- C20H24Br2N8O6S2 in P-1: r2SCAN + SOC Eg (r2SCAN+SOC) 2.08 eV
- orthorhombic Cu1 In1 Mg2 Se4 in #31, (1 1 0) facet: r2SCAN meta-GGA valence band maximum below the vacuum level 5.32 eV
- monoclinic Cr2 O7 Sc2 in #12: r2SCAN+U highest magnetic moment on any atom 1.49 Bohr magnetons, volume magnetization μ0M 0.00 T, lowest energy among non-FM spin configurations, referenced to FM -53 meV per magnetic atom
- Ba3ZnFe2O9 in P-3m1: HSE06 hybrid DFT calculated Eg 0.00 eV
- tetragonal O4 Ti1 V1 in #109, (1 1 0) facet, 11.4-Å-thick slab: r2SCAN meta-GGA maximum site-projected spin moment 1.293 Bohr magnetons
- Ge3Si13 in P1, self-trapped electron: r2SCAN meta-GGA (remark: no self-trapped carrier was found) self-trapping energy 0.00 eV
- MgCu2-type DyAl2: phonons alone in r2SCAN, at 300 K r2SCAN electron mean free path at 300 K 5.8 nm
- tetragonal Ge1 Sb1 Zr1 in #129: SevenNet-l3i5 (machine-learned potential) lowest optical phonon frequency at Γ (imaginary shown as negative) 46.84 cm⁻¹
- orthorhombic Ca1 Ge2 Pd5 in #71: r2SCAN meta-GGA Re(ε) at 633 nm -4.7, imaginary dielectric function ε2(633 nm) 18
- amorphous 57.5TiO2-27.6SiO2-7.5La2O3-7.5Nb2O5 (mol%): r2SCAN+rVV10 (remark: a learned potential made the glass) harmonic specific heat at 500 K 0.693 J/g·K, harmonic specific heat at 600 K 0.723 J/g·K
- monoclinic Au2 Ba2 Lu1 Sc1 Te6 in #12: SevenNet-l3i5 (machine-learned potential) volume 31.9 Å³ per atom
- monoclinic Ag2 Ca2 In3 in #12: r2SCAN meta-GGA bare intraband plasma frequency ħω_p 4.69 eV, unscreened plasma energy (minimum over polarisation directions) 4.33 eV, first (lowest) plasmon energy 10.81 eV, −ε′/ε″ (633 nm) 0.64, solar absorptance at zero transmittance 32 %, visible transmittance T_vis at a film thickness of 10 nm 27 %
- Zr3Pd3Al2 in P63/mcm: r2SCAN meta-GGA average imaginary part of the interband relative permittivity (800–2500 nm) 36
- trigonal Li1 Rh1 Se2 in #164: r2SCAN meta-GGA E_f -0.87 eV atom⁻¹
- triclinic Os2 S1 Sb2 Te1 in #2, uniaxial strain ∥ [010]: -3.6%: r2SCAN meta-GGA maximum first-shell bond length around osmium 2.893 Å, ⟨ε⊥⟩ 0.838 %
- Ag2MnAuBr6 in R3: r2SCAN+U+rVV10 abs(m_spin) on Mn (SOC) 4.49 Bohr magnetons, net spin moment μS from a spin-orbit calculation 4.36 μB per formula unit